Computed values

Within GGA-PBEsol, NbNiSn in #216 (at 3 GPa) (remark: without LO-TO splitting) is found to have an ω_max(Γ) of 232 cm⁻¹.
The (211) surface of ErMoB4 in Pbam (ending in Mo2B7 over Er2B, from the bulk band edges) was studied in r²SCAN (remark: 4f levels left out), where its surface EA equals 4.0 eV.
Within r²SCAN, Mg2VN3 in #36 is found to have a root-mean-square displacement of magnesium atoms along a at 298 K of 0.075 Å, an rms vibrational amplitude of Mg in the b direction at 298 K of 0.074 Å, a u_rms,∥c(Mg, 298 K) of 0.095 Å, a root-mean-square displacement of vanadium atoms along a at 298 K of 0.059 Å, an rms vibrational amplitude of V in the b direction at 298 K of 0.056 Å and a u_rms,∥c(V, 298 K) of 0.069 Å.
Y3OsZn2 in #123 was studied in GGA-PBEsol, where its bulk modulus B equals 84 GPa.
ZnMnO3 in R-3 (at 300 K) was studied in r2SCAN+U, where its lattice thermal conductivity (κl) along [100] equals 12 W/m·K, its LTC along the b-axis equals 12 W/m·K and its κL,c equals 7.9 W/m·K.
BaW2Se6 in C2/m was studied in HSE, where its mean distance d_avg of the 2 nearest atoms from the Se site equals 2.521 Å.
Al2SnBr8 in #12 was studied in r2SCAN+rVV10 shifted to the HSE06 gap, where its n∞ equals 1.91, its high-frequency dielectric constant equals 3.65, its refractive index at 589 nm equals 1.97, its zero-frequency electronic birefringence Δn(0) equals 0.100, its birefringence (λ = 589 nm) equals 0.113 and its Vd equals 19.
Ba3Ge2Bi in #26 was studied in HSE, where its calculated band gap including spin-orbit coupling equals 0.00 eV.